Simulation summary

compound  space group  theory  conventional cell volume [Å³]  number of atoms in the cell
HfIrSn  F$\bar{4}$3m, no. 216  DFT-PBEsol  249.1  12